First-principles data

* P41212 TeO2(101) on R-3c Ga2O3(0001): r2SCAN+rVV10 with HSE06 band edges valence band offset Ev(TeO2) − Ev(Ga2O3) -0.188 eV, conduction band offset Ec(TeO2) − Ec(Ga2O3) -0.698 eV
* Rb2S(110) (Fm-3m)/LaCrO3(001) (Pnma) junction: r2SCAN+rVV10 with HSE06 band edges valence band offset Ev(Rb2S) − Ev(LaCrO3) 0.24 eV, conduction band offset Ec(Rb2S) − Ec(LaCrO3) -1.20 eV
* I-42d CuGaSe2(101) on I-42d ZnGeAs2(101), fit 2: r2SCAN+rVV10 (remark: this method missed its lab check) valence band offset Ev(CuGaSe2) − Ev(ZnGeAs2) -0.41 eV, conduction band offset Ec(CuGaSe2) − Ec(ZnGeAs2) -0.43 eV
* Na3P(0001) (P6_3/mmc)/SiO2(101) (P4_12_12) junction: r2SCAN+rVV10 with HSE06 band edges valence band offset Ev(Na3P) − Ev(SiO2) 3.85 eV, conduction band offset Ec(Na3P) − Ec(SiO2) -2.55 eV